Li2Mg2MnFe(PO4)4 [P1] by r²SCAN+U => magnetic moment per atom 0.00 μB per atom
AgCu2NbSe4 [P-42m, No. 111], Nb on the Cu site by r²SCAN+rVV10 with HSE06 band edges => (2+/+) CTL above the VBM 0.02 eV, (2+/+) CTL below the CBM 2.00 eV, (+/0) CTL above the VBM 0.90 eV, (+/0) CTL below the CBM 1.12 eV, (0/−) CTL above the VBM 1.74 eV, (0/−) CTL below the CBM 0.28 eV